Computed values

According to PBEsol+DMFT at 600 K with a fixed double counting, VNi2Sn2 (No. 14) (double counting: fixed, bands: pbesol, kelvin: 600) has a relative DMFT spectral weight of the magnetic ions at the poorer gap edge (taken as 0 for no gap or a gap set by a wide band) of 0.00 %.
At the hybrid DFT (HSE06) level, Mg2SnGeP4 (No. 82) (carriers: electrons) shows a minimum vertical separation between the two lowest conduction bands near the CBM (HSE06, up to 5 eV) of 0.10 eV.